Simulation summary

Within r2SCAN, 119Sn Mössbauer spectroscopy of SnAu<sub>14</sub>Ni (Amm2, no. 38) is found to have a δ(Sn) relative to CaSnO<sub>3</sub> or SnO<sub>2</sub> of 1.89 mm/s, a Sn Mössbauer ΔE<sub>Q</sub> of 0.57 mm/s, a V<sub>zz</sub>(Sn) of -6.82 ×10²¹ V/m² and an EFG asymmetry parameter η at the Sn site of 0.01. phosphorus(V) chloride (C2/m, no. 12) was studied in r2SCAN+rVV10, where its m<sub>e</sub>*[010] equals 1.9 mₑ, its electron effective mass at 8° from [10−1] equals 3.4 mₑ and its electron effective mass at 25° from [101] equals 3.9 mₑ. GdZr3N4 (Pm-3m) was studied in r2SCAN, where its G equals 156 GPa and its Young's modulus (Y) equals 382 GPa. FeMgSc<sub>2</sub>C (P4/mmm, no. 123) was studied in r2SCAN, where its unscreened plasma energy of the conduction electrons equals 2.14 eV, its smallest eigenvalue of the unscreened plasma frequency tensor equals 2.03 eV, its lowest plasmon excitation energy equals 14.19 eV, its fraction of incident sunlight absorbed by an opaque specimen equals 49 %, its fraction of daylight transmitted by a 10-nm-thick film equals 31 % and its width of the hyperbolic frequency range equals 0.00 eV.